First-principles data

TlZnScSe3 [R3m] (gap: HSE06, wavelength: 589, thickness: 500) was studied in r²SCAN with independent particles and HSE06's gap, where its polarization-dependent absorption edge shift equals 0.37 eV, its optical absorption coefficient α at 589 nm equals 0.00 per μm, its photovoltaic efficiency limit for an absorber thickness of 500 nm equals 10.1 % and its ε<sub>∞</sub> (IPA) equals 7.72.

Mg3Al4C4S [P63/mmc] (gap: HSE06, wavelength: 633, thickness: 500) was studied in r²SCAN with independent particles and HSE06's gap, where its polarization-dependent absorption edge shift equals 0.01 eV, its optical absorption coefficient α at 633 nm equals 0.00 per μm, its photovoltaic efficiency limit for an absorber thickness of 500 nm equals 0.1 % and its ε<sub>∞</sub> (IPA) equals 6.53.